| Crystal | Symmetry | Method | Calculated band gap E_g [eV] |
|---|---|---|---|
| monoclinic RhTaO4 | P2/c, No. 13 | HSE | 2.31 |